Co3Cu5 (space group P4/mmm)
functional: PBEsol+SOC
total spin moment: 4.78 μB per formula unit

Mn6GeGa (space group Amm2)
functional: optB88-vdW
remark: another spin order may be lower
total spin moment: 9.15 μB per formula unit

Cs3SrCr2Cl9 (space group C2)
functional: r²SCAN+U+rVV10
total spin moment: 8.00 μB per formula unit

W<sub>4</sub>CoAl<sub>3</sub> (space group Cm)
functional: HISS
remark: another spin order may be lower
total spin moment: 2.13 μB per formula unit

PdNi<sub>2</sub> (space group Immm)
functional: BLYP
total spin moment: 1.71 μB per formula unit

epsilon-HFeO2 (space group Pmn21)
functional: HSE
remark: other calculations of this phase find no net moment
total spin moment: 5.00 μB per formula unit

ZnCo<sub>2</sub>O<sub>4</sub> (space group Fd-3m)
functional: r²SCAN+U
total spin moment: 0.00 μB per formula unit

Fe<sub>2</sub>Co<sub>5</sub>Ni<sub>2</sub>Si (space group P4/mmm)
functional: BEEF-vdW
remark: another spin order may be lower
total spin moment: 12.12 μB per formula unit

CsVF3 (space group P63/mmc)
functional: r²SCAN+U+rVV10
total spin moment: 0.00 μB per formula unit

Cr<sub>3</sub>RuO<sub>6</sub> (space group C2)
functional: r²SCAN
total spin moment: 0.00 μB per formula unit

MnFe<sub>5</sub>Pt<sub>2</sub> (space group P-4m2)
functional: r²SCAN
total spin moment: 18.97 μB per formula unit

LiCr2F6 (space group P1)
functional: r²SCAN
total spin moment: 7.00 μB per formula unit

MgSnN<sub>2</sub> (space group R-3m)
functional: r²SCAN+rVV10
total spin moment: 0.00 μB per formula unit

OsOBrCl (space group Imm2)
functional: r²SCAN+rVV10
total spin moment: 0.00 μB per formula unit

CaY<sub>2</sub>PPo<sub>2</sub> (space group P-3m1)
functional: r²SCAN+rVV10
total spin moment: 0.00 μB per formula unit

Ag<sub>2</sub>Au<sub>3</sub> (space group P4/m)
functional: r²SCAN+rVV10
total spin moment: 0.00 μB per formula unit

RhCo3Ag3Pt (space group P-4m2)
functional: r²SCAN
remark: another spin order may be lower
total spin moment: 7.48 μB per formula unit

VPb2I6 (space group C2/m)
functional: PBEsol+SOC
remark: another spin order may be lower
total spin moment: 3.00 μB per formula unit

LaMnSb<sub>2</sub> (space group P4/nmm)
functional: LAK
total spin moment: 0.00 μB per formula unit

Hf<sub>2</sub>ZrVN<sub>4</sub> (space group Pmmm)
functional: LDA
remark: another spin order may be lower
total spin moment: 0.67 μB per formula unit

Ta<sub>7</sub>S<sub>12</sub> (space group C2/m)
functional: r²SCAN+rVV10
remark: the magnetic order is undecided
total spin moment: 0.00 μB per formula unit

La4FeIr5 (space group C2/m)
functional: r²SCAN
total spin moment: 0.00 μB per formula unit

CuSbTe (space group C2/m)
functional: r²SCAN+rVV10
total spin moment: 0.00 μB per formula unit

ErMo<sub>3</sub> (space group P2<sub>1</sub>/c)
functional: r²SCAN
remark: 4f moments left out
total spin moment: 0.01 μB per formula unit

Fe4IrCoSi2 (space group P-4m2)
functional: r²SCAN
total spin moment: 10.42 μB per formula unit

RhCo (space group P-6m2)
functional: LDA
total spin moment: 2.03 μB per formula unit

Ca<sub>2</sub>Pd<sub>3</sub>O<sub>8</sub> (space group C2/m)
functional: r²SCAN+rVV10
total spin moment: 0.00 μB per formula unit

PbBi<sub>2</sub>S<sub>4</sub> (space group R-3m)
functional: r²SCAN+rVV10
total spin moment: 0.00 μB per formula unit

sillenite-type Bi<sub>12</sub>SiO<sub>20</sub>
functional: r²SCAN
total spin moment: 0.00 μB per formula unit

CdMnTe<sub>2</sub> (space group R3m)
functional: rSCAN
remark: not the ground state
total spin moment: 5.0 μB per formula unit

BaTeO3 (space group P21/m)
functional: r²SCAN+rVV10
total spin moment: 0.00 μB per formula unit

double perovskite Ba2YSbO6 (space group Fm-3m)
functional: HSE
total spin moment: 0.00 μB per formula unit